At the r²SCAN+rVV10 level, P [Amm2] shows a G of 16.4 GPa, an E of 40.4 GPa, a Poisson's ratio ν of 0.23, a calculated density of 2.40 g/cm^3, an inverse volume compressibility of 16.6 GPa and a universal anisotropy index A^U of 6.3. When P (black, Cmce) is measured, the bulk modulus is 30.4 GPa (298 K, isothermal). When P (plastic crystal phase) is measured, the shear modulus is 1.8 GPa. When P (white, I-43m) is measured, the Young's modulus is 4.61 GPa and the Poisson's ratio is 0.335. When P (yellow (white) phosphorus, I-43m) is measured, the density is 1.82 g/cm³ (293 K).

At the DFT (r2SCAN) level, the sodium manganese chromium sulfide Na3MnCr3S8 [R-3m] shows a G of 36.3 GPa, an E of 89.6 GPa, a Poisson's ratio ν of 0.23, a calculated density of 3.16 g/cm^3, an inverse volume compressibility of 53.8 GPa and a universal anisotropy index A^U of 0.93.

At the DFT (r2SCAN) level, the palladium platinum telluride Pd4Pt4Te [I4/mmm] shows a G of 47.2 GPa, an E of 131 GPa, a Poisson's ratio ν of 0.39, a calculated density of 15.7 g/cm^3, an inverse volume compressibility of 203 GPa and a universal anisotropy index A^U of 0.94.

According to DFT (r2SCAN), BaRuAsF [P4/nmm] has a G of 40.0 GPa, an E of 103 GPa, a Poisson's ratio ν of 0.28, a calculated density of 6.71 g/cm^3, an inverse volume compressibility of 77.3 GPa and a universal anisotropy index A^U of 0.33.

At the DFT (r2SCAN) level, Cu2HgGeTeS3 [Cm] shows a G of 26.1 GPa, an E of 69.3 GPa, a Poisson's ratio ν of 0.33, a calculated density of 5.91 g/cm^3, an inverse volume compressibility of 67.1 GPa and a universal anisotropy index A^U of 0.90.

At the DFT (r2SCAN) level, intermetallic CaPd4AlSn2 [R-3m] shows a G of 28.8 GPa, an E of 76.7 GPa, a Poisson's ratio ν of 0.33, a calculated density of 8.10 g/cm^3, an inverse volume compressibility of 58.3 GPa and a universal anisotropy index A^U of 1.4.

According to DFT (r2SCAN), Sc6SbAs2Te3 [C2/m] has a G of 47.3 GPa, an E of 117 GPa, a Poisson's ratio ν of 0.23, a calculated density of 5.36 g/cm^3, an inverse volume compressibility of 73.3 GPa and a universal anisotropy index A^U of 0.48.

At the DFT (r2SCAN) level, the magnesium gold fluoride MgAuF5 [P-1] shows a G of 22.4 GPa, an E of 56.3 GPa, a Poisson's ratio ν of 0.26, a calculated density of 5.50 g/cm^3, an inverse volume compressibility of 32.5 GPa and a universal anisotropy index A^U of 5.4.

According to DFT (PBEsol), Zr8C4O3 [C2/m] has a G of 126 GPa and an E of 315 GPa.

According to DFT (r2SCAN), Y2TiPt2In3 [Amm2] has a G of 42.5 GPa, an E of 111 GPa, a Poisson's ratio ν of 0.31, a calculated density of 9.24 g/cm^3, an inverse volume compressibility of 96.0 GPa and a universal anisotropy index A^U of 0.36.

According to DFT (r2SCAN), Pd4AuIn [C2/m] has a G of 45.1 GPa, an E of 124 GPa, a Poisson's ratio ν of 0.37, a calculated density of 12.7 g/cm^3, an inverse volume compressibility of 163 GPa and a universal anisotropy index A^U of 1.1.

According to DFT (r2SCAN), Mg3WO6 [P21/c] has a G of 90 GPa and an E of 228 GPa.

At the DFT (r2SCAN) level, intermetallic CaY3Rh8 [R3m] shows a G of 63.9 GPa, an E of 169 GPa, a Poisson's ratio ν of 0.32, a calculated density of 8.90 g/cm^3, an inverse volume compressibility of 159 GPa and a universal anisotropy index A^U of 0.30.

At the DFT (r2SCAN) level, Y3Pt2Si4 [C2/m] shows a G of 60.1 GPa, an E of 154 GPa, a Poisson's ratio ν of 0.28, a calculated density of 7.20 g/cm^3, an inverse volume compressibility of 111 GPa and a universal anisotropy index A^U of 0.36.

At the DFT (r2SCAN) level, Y4RhPt3 [Pmm2] shows a G of 29.8 GPa, an E of 81.9 GPa, a Poisson's ratio ν of 0.37, a calculated density of 9.91 g/cm^3, an inverse volume compressibility of 105 GPa and a universal anisotropy index A^U of 1.9.

According to DFT (PBEsol), rhodium dioxide [I4/m] has a G of 36 GPa and an E of 99 GPa.

According to r²SCAN+U, Ba8CoTi3Si8O32 [P4] has a G of 40.9 GPa, an E of 107 GPa, a Poisson's ratio ν of 0.30, a calculated density of 4.44 g/cm^3, an inverse volume compressibility of 82.4 GPa and a universal anisotropy index A^U of 1.1.

At the r²SCAN+rVV10 level, the calcium zinc bismuth arsenide Ca2ZnBiAs [P21/m] shows a G of 18.6 GPa, an E of 47.5 GPa, a Poisson's ratio ν of 0.28, a calculated density of 5.10 g/cm^3, an inverse volume compressibility of 32.6 GPa and a universal anisotropy index A^U of 2.2.

According to DFT (r2SCAN), the nickel aluminum silicide Ni5AlSi [P4/mmm] has a G of 82.1 GPa, an E of 216 GPa, a Poisson's ratio ν of 0.32, a calculated density of 7.22 g/cm^3, an inverse volume compressibility of 196 GPa and a universal anisotropy index A^U of 1.0.

At the DFT (r2SCAN) level, NaC6 [Immm] shows a G of 87 GPa and an E of 211 GPa.

According to r²SCAN+rVV10, the bismuth indium sulfide BiInS [C2/m] has a G of 10 GPa and an E of 25 GPa.

At the DFT (r2SCAN) level, intermetallic Ca2Rh4InSn3 [P-4m2] shows a G of 23.7 GPa, an E of 66.1 GPa, a Poisson's ratio ν of 0.39, a calculated density of 7.51 g/cm^3, an inverse volume compressibility of 103 GPa and a universal anisotropy index A^U of 0.43.

At the DFT (r2SCAN) level, Sr4ScIn5 [P4/mmm] shows a G of 20.7 GPa, an E of 52.1 GPa, a Poisson's ratio ν of 0.26, a calculated density of 5.23 g/cm^3, an inverse volume compressibility of 36.4 GPa and a universal anisotropy index A^U of 2.3.

According to DFT (r2SCAN), the barium indium oxide Ba5In6O14 [Cmc21] has a G of 15 GPa and an E of 43 GPa.